At the mBEEF level, Mn4Fe2AlPb [I4/mmm] (remark: doubtful) shows a unit cell volume (Z = 2) of 231.4 Å³. According to PET-OMat-S (machine-learned potential), TaNbC2 [R-3m] has a cell volume V (hexagonal axes, 12 atoms) of 136.0 Å³ and a volume per atom of 11.33 Å³. At the r2SCAN+SOC level, NbNi [P4/mmm] shows a conventional cell volume of 28.08 Å³, a number of formula units Z of 1 and a volume per atom of 14.04 Å³. At the r2SCAN level, KCdCl2Br [P4/mmm] shows a unit cell volume of 148.3 Å³ and a number of formula units Z of 1. According to r2SCAN+U, CrVO3 [R3c] has a unit-cell volume (hexagonal axes, 30 atoms) of 297.6 Å³. At the PBEsol level, LuO2 [Immm] shows a conventional cell volume (Z = 4) of 150.5 Å³. At the r2SCAN level, MgCd6S7 [R3m] shows a cell volume V (hexagonal axes) of 1052 Å³ and a number of formula units Z of 3. According to PET-OMat-S (machine-learned potential), dinickel germanide [P6_3/mmc] has a volume of the unit cell (Z = 2) of 71.07 Å³. At the r2SCAN level, MoTe2O7 [P2_1/c] shows a unit-cell volume (Z = 4) of 600.0 Å³ and a volume per atom of 15.00 Å³. According to PET-MAD-S 1.6 (machine-learned potential), Sn2Hg2ZnS5 [R3m] has a cell volume V (hexagonal axes) of 823.5 Å³ and a number of formula units Z of 3. At the r2SCAN level, Mn3WO6 [R-3] shows a cell volume V (hexagonal axes, Z = 6) of 702.0 Å³. At the PBE level, CdZn2Ga2O6 [R3m] shows a unit cell volume (hexagonal axes, Z = 3) of 402.3 Å³ and a volume per atom of 12.19 Å³. At the r2SCAN+U level, Sr2ZnMoO6 [P2_1/c] shows a unit cell volume of 248.6 Å³ and a number of formula units Z of 2. According to PBEsol, L12 Ni3Sn [Pm-3m] has a volume of the conventional unit cell of 49.72 Å³, a number of atoms in the cell of 4 and a volume per atom of 12.43 Å³. At the PBEsol level, NbFeNiGa [I-4m2] shows a conventional cell volume (Z = 2) of 101.8 Å³. At the PBEsol level, CrPt6In [P4/mmm] shows a conventional cell volume of 121.2 Å³, a number of atoms in the cell of 8 and a volume per atom of 15.14 Å³.